According to HSE06 hybrid DFT, monoclinic sodium magnesium iridium oxide (Na3MgIr2O6) (space group C2/m, No. 12) has a theoretical E_gap of 1.58 eV. According to r2SCAN meta-GGA, tetragonal erbium rhodium germanide (ErRh2Ge2) (space group I4/mmm, No. 139) has an interband contribution to ε_2 at 3 eV of 9.5 and an interband contribution to ε_2 at 5 eV of 7.9. At the r2SCAN meta-GGA level, monoclinic calcium iron carbide (Ca2Fe2C3) (space group C2/m, No. 12) shows a ρλ along the worst axis of 44.7 ×10⁻¹⁶ Ω m². At the r2SCAN+rVV10 with HSE06 band edges level, Cmcm Sr2Ta2O7(010) on P-4m2 AlGaAs2(100) [zincblende (110)] shows a valence band lineup (Sr2Ta2O7 measured from AlGaAs2) of -4.00 eV and a conduction band lineup (Sr2Ta2O7 measured from AlGaAs2) of -1.39 eV. At the r2SCAN meta-GGA level, Fe4Co8Ga3Si (space group R-3m) shows a ħω_p of 5.54 eV, an RMS Fermi velocity of 7.49 ×10⁵ m/s, a resistivity–mean free path product (ρλ) of 13.4 ×10⁻¹⁶ Ω m², a smallest intraband plasma frequency of 5.25 eV, a maximum plasma frequency of 5.67 eV and a resistivity–mean free path product along the best axis of 12.6 ×10⁻¹⁶ Ω m². According to r2SCAN+rVV10, P41212 SiO2(001) on P63mc GaN(10-10) has an ideal work of separation (W_sep) of 0.611 J m-2, a d_min (film–substrate) of 1.76 Å and an interfacial dipole energy of 0.504 eV. According to r2SCAN+rVV10 with HSE06 band edges, P63/mmc BN(0001) on P-3m1 Ge2Sb2Te5(0001) has a valence band lineup (BN measured from Ge2Sb2Te5) of -1.91 eV and a conduction band lineup (BN measured from Ge2Sb2Te5) of 3.27 eV. According to r2SCAN+rVV10 shifted to the HSE06 gap, C14H12MnN2O4S (space group P-1) has a direct absorption onset at α = 1 μm⁻¹ of 3.10 eV, a theoretical onset energy in excess of the band gap E_g of 0.07 eV, a direct absorption onset at α = 10 μm⁻¹ of 4.78 eV, a direct-transition absorption coefficient α(589 nm) of 0.00 per μm and a theoretical maximum power conversion efficiency of a 0.5 μm thick solar cell from direct absorption of 1.6 %. At the r2SCAN+rVV10 level, ZnSnP2(101) with a Ru(10-10) overlayer shows a d_min (film–substrate) of 2.26 Å and an interfacial dipole energy of -0.12 eV. According to evGW0@r2SCAN, monoclinic CH3F (space group P2_1/c, No. 14) has a theoretical E_gap of 12.05 eV. At the r2SCAN+rVV10 level, triclinic TeSe3O (space group P1, No. 1) shows a C44 of 10.1 GPa, a C55 of 16.4 GPa, a C66 of 11.6 GPa, a C14 of 2.1 GPa, a C15 of -1.2 GPa and a C16 of 3.8 GPa. At the r2SCAN meta-GGA level, the (11-20) face of rhombohedral strontium lead nickel oxide (Sr3PbNiO6) (space group R-3c, No. 167) shows a surface energy σ of 0.93 J m-2. According to r2SCAN meta-GGA, calcium ferrite-type MgAl2O4 (space group Pnma) has an ion-clamped dielectric constant of 3.09, a lowest optic-mode frequency ω_opt,min of 121 cm^-1, a maximum phonon frequency ω_max at Γ (with NAC) of 904 cm^-1 and a 1/ε_∞ − 1/ε_0 of 0.255. Experiment gives MgAl2O4 (Fd-3m) an electronic permittivity of 3 (square of refractive index). At the r2SCAN meta-GGA level, cubic bismuth oxide (Bi2O3) (space group I2_13, No. 199) shows a theoretical minimum direct band gap of 2.55 eV. In experiments on Bi2O3 (β, tetragonal, P-421c), the band gap is 2.58 eV. At the r2SCAN+rVV10 level, monoclinic C9H6Cl3NO (space group P2_1/c, No. 14) shows a mean Bader basin volume V_Bader of C of 9.0 Å3, a mean Bader basin volume V_Bader of H of 6.2 Å3, a mean Bader basin volume V_Bader of O of 16.9 Å3, a mean Bader basin volume V_Bader of N of 11.2 Å3 and a mean Bader basin volume V_Bader of Cl of 31.2 Å3. At the r2SCAN+rVV10 level, full-Heusler Sr2AuBi shows a shear modulus of 24 GPa and a modulus of elasticity of 59 GPa. At the r2SCAN meta-GGA level, the (011) face of gunningite (ZnSO4·H2O) (outermost layer O, subsurface 2 O, from the bulk band edges) shows a VBM depth below vacuum of 8.06 eV. According to r2SCAN meta-GGA, tetragonal intermetallic Mg14GaSn (space group P4/mmm, No. 123) has an avg. Bader charge (Mg) of 0.51 e, an avg. Bader charge (Ga) of -3.56 e and an avg. Bader charge (Sn) of -3.52 e. According to r2SCAN meta-GGA, tetragonal intermetallic TiWRh6 (space group P4/mmm, No. 123) (remark: metallic, and in good metals electrons carry most of the heat) has a bulk modulus divided by modulus of rigidity of 1.67, a longitudinal sound velocity v_L of 6.35 km s⁻¹, a transverse wave speed c_T of 3.66 km s⁻¹, a v_m of 4.07 km s⁻¹, a characteristic Debye temperature Θ of 502 K and a minimum lattice thermal conductivity κ_min of 1.3 W/(m·K). According to r2SCAN+U, orthorhombic RbVO(PO4) (space group P2_12_12_1, No. 19) (at a temperature of 300 K) has a κ_lat (b axis) of 1.1 W/(m·K) and a c-axis lattice thermal conductivity of 1.1 W/(m·K). At the r2SCAN meta-GGA level, cubic intermetallic FeCo (331) (space group Fd-3m, No. 227) shows a surface energy σ of 2.68 J m-2. According to r2SCAN+rVV10, K2Bi8S13 (space group C2/m) has a potassium electric field gradient (V_zz) of 1.14 ×10²¹ V/m², an EFG asymmetry (K) of 0.82, a K quadrupolar coupling constant C_Q (absolute value) of 1.66 MHz and a maximum potassium nuclear quadrupole resonance (NQR) frequency of 0.921 MHz. According to r2SCAN meta-GGA, La3Cu3Sb4 (space group I-43d) has a largest phonon frequency in the Brillouin zone of 171 cm^-1, a highest Γ-point LO phonon wavenumber of 170 cm^-1, a mean vibrational frequency of 117 cm^-1, a first-moment Debye temperature of 225 K, a largest phonon band gap of 0 cm^-1 and a vibrational zero-point energy of 21.8 meV/atom. According to r2SCAN meta-GGA, hexagonal lithium actinium silicide (LiAcSi) (space group P6_3/mmc, No. 194) has an interband contribution to ε_2 at 0.5 eV of 13, an interband contribution to ε_2 at 0.75 eV of 17, an interband contribution to ε_2 at 1 eV of 13, an interband contribution to ε_2 at 1.25 eV of 15, an interband contribution to ε_2 at 1.5 eV of 19 and an interband contribution to ε_2 at 2 eV of 19.